DFT results

AgZnInTe<sub>3</sub> in Cc was studied in r2SCAN+rVV10, where its total spin moment per formula unit equals 0.00 μB.